Computed values

Formula & Symmetry & Functional & Lowest optical phonon frequency at Γ (imaginary shown as negative) [cm-1] & Directionally averaged linear coefficient of thermal expansion (CTE) at room temperature [ppm/°C] & Gruneisen gamma at room temperature & C$_{p}$ at room temperature [J/(mol K)] & Third-law entropy at 298.15 K [J/(mol K)] \\
\hline
cubic MgZrAuAg & F-43m, #216 & PET-OMAD-S (machine-learned potential) & 77.38 & 13.77 & 2.052 & 97.92 & 163.48 \\